At the r2SCAN level, BaSrGa2Si2 (space group P-3m1) shows a permittivity at 633 nm (ε1) of 11 and a permittivity at 633 nm (ε2) of 8.7.
According to r²SCAN+D3(BJ), C7H11NO4 (space group P21, No. 4) (2 GPa) has a theoretical band gap of 4.97 eV.
According to r²SCAN+rVV10 with HSE06 band edges, a Sn_Sb center in Ga2Ca5Sb6 (space group Pbam, No. 55) (Wyck. 4h, x/a = 0.02, y/b = 0.4, z/c = 0.5, allowed chemical potentials that minimize the defect's E_f) has a formation energy with Fermi level in mid gap of 0.30 eV.
At the r2SCAN level, a (102)-oriented Mg4CN4 surface (space group Pnma, No. 62) (top layer N (out of MgCN5), then C (out of MgC), Mg (out of MgC), Mg, MgN, MgCN4 (out of MgCN5) and 2 N, from the bulk band edges) shows a surface electron affinity of 1.91 eV.
At the DD-RSH-CAM level, interstitial vanadium in scheelite-type VScO4 (remark: further charges may be stable) shows a transition level above valence band (+5/+3) of 1.58 eV and a transition level below conduction band (+5/+3) of 3.33 eV.
According to HSE06, stannite HgCu2SiTe4 has a theoretical band gap of 0.86 eV.
According to r2SCAN, AlGaPd4Zr2 (space group P-3m1, No. 164) (remark: metallic, and in good metals electrons carry most of the heat) has a bulk over shear modulus of 3.15, a longitudinal sound speed of 5.14 km/s, a transverse sound speed of 2.43 km/s, a mean sound speed of 2.73 km/s, a Debye temperature of 316 K and a minimum lattice thermal conductivity of 0.84 W/(m K).
At the r2SCAN level, Mg3BeO4 (space group I-42m, No. 121) shows a lowest optical phonon at the zone centre (negative if imaginary) of 282.4 cm⁻¹, a mean electronic relative permittivity of 2.903, a long-wavelength refractive index (mean over directions) of 1.704 and a birefringence (extraordinary less ordinary index) of 0.011.